First-principles data

LDA run on trigonal PdAuIn2 (P-3m1) finished: volume of the unit cell = 80.32 Å³, number of formula units Z = 1
r²SCAN run on Na2ZnPbSn4 (P1) finished: unit cell volume = 233.0 Å³, number of atoms in the cell = 8
rev-vdW-DF2 run on 3R-WS2 (R3m) finished: conventional cell volume (hexagonal axes, Z = 3) = 161.6 Å³
r²SCAN run on hexagonal AlBS3 (P63) finished: cell volume V (Z = 6) = 744.6 Å³, volume per atom = 24.82 Å³
PBE run on PbGe (I-4m2) finished: unit cell volume (Z = 2) = 105.6 Å³
r²SCAN run on VMnFe4 (P2/c) finished: volume of the conventional unit cell (12 atoms) = 147.0 Å³, volume per atom = 12.25 Å³
r²SCAN+rVV10 run on cubic Rb2LiBiBr6 (Fm-3m) finished: cell volume V = 1325 Å³, number of atoms in the cell = 40
PBE run on cubic Sr2NbSnO6 (Fm-3m) finished: conventional cell volume (40 atoms) = 586.2 Å³, volume per atom = 14.66 Å³
r²SCAN+rVV10 run on CsFeTe2 (C2/m) finished: unit cell volume (Z = 4) = 581.8 Å³
r²SCAN run on orthorhombic HfZr8Os3B12 (Pmm2) finished: volume of the unit cell = 289.7 Å³, number of atoms in the cell = 24
rVV10 run on monoclinic C6H6Se6 (P21/c) finished: cell volume = 551.7 Å³, number of atoms in the cell = 36, volume per atom = 15.33 Å³
r²SCAN run on orthorhombic MnSe (Amm2) finished: cell volume = 285.8 Å³, number of formula units Z = 6, volume per atom = 23.82 Å³